{"formula": "NbBe3", "sg": "R-3m", "xc": "r2SCAN", "elastic constant (C11) [GPa]": 325, "elastic constant (C12) [GPa]": 68.3, "elastic constant (C13) [GPa]": 79.7, "elastic constant (C33) [GPa]": 321, "elastic constant (C44) [GPa]": 153, "elastic constant (C14) [GPa]": -3.9}
{"formula": "AlLi₂NaF₆", "sg": "R3", "xc": "HSE06", "calculated band gap [eV]": 10.22}
{"formula": "NaTlMnH6", "sg": "F-43m", "xc": "TASK", "remark": "not the ground state", "mean electron effective mass [m_e]": 0.54}
{"formula": "GaMn₅S₈", "sg": "F4̄3m", "xc": "r2SCAN", "shear modulus [GPa]": 18.9, "Young's modulus [GPa]": 52.2, "Poisson ratio": 0.38, "density [g/cm³]": 3.78, "hydrostatic bulk modulus [GPa]": 75.5, "universal anisotropy index": 6.1}
{"formula": "Ta2VO7", "sg": "Cmmm", "xc": "r2SCAN+U+rVV10", "density [g/cm³]": 7.04, "energy above competing phases [meV/atom]": 94}
{"formula": "Cu₂YLaSe₄", "sg": "P3̄m1", "xc": "r2SCAN", "volume [Å³/atom]": 31.3}
{"formula": "nasonite (Pb₆Ca₄Si₆O₂₁Cl₂)", "xc": "r2SCAN+rVV10", "net magnetic moment [μB/atom]": 0.00}
{"formula": "GaP/In₀.₀₆₂₅Al₀.₉₃₇₅As₀.₅₆₂₅P₀.₄₃₇₅ heterostructure, coherently strained to (001)-oriented GaP", "xc": "HSE06 with spin–orbit coupling", "electron barrier from the first layer into the second [eV]": -0.524, "hole barrier from the first layer into the second [eV]": 0.073, "calculated first layer's gap [eV]": 2.218, "calculated second layer's gap [eV]": 1.767}
{"formula": "Al₂In₂PAs₃", "sg": "P3m1", "xc": "PBEsol", "remark": "without LO-TO splitting", "highest zone-center phonon frequency [cm-1]": 419}
{"formula": "IrPaNa₂O₆", "sg": "C2/m", "xc": "r2SCAN", "electrons per atom (filled shells, O 2p)": 4.8, "band centre from the Fermi level (filled shells, O 2p) [eV]": -3.60}
{"formula": "SnAgPtRh", "sg": "F4̄3m", "xc": "r2SCAN", "states at Fermi level with spin-orbit coupling [per eV per atom]": 0.65}
{"formula": "Zn₃CdMg₂Te₆", "sg": "P3m1", "xc": "r2SCAN", "lowest optical phonon at the zone centre (negative if imaginary) [cm⁻¹]": 21.86, "mean electronic relative permittivity": 6.719, "long-wavelength refractive index (mean over directions)": 2.592}